DFT results

crystal	space group	system	method	C adsorption energy (HSE06) [eV]
Ca6RhCu5As6	P-62m	(11-22) surface	the study of adsorption in HSE06 (starting from r2SCAN's structures)	3.06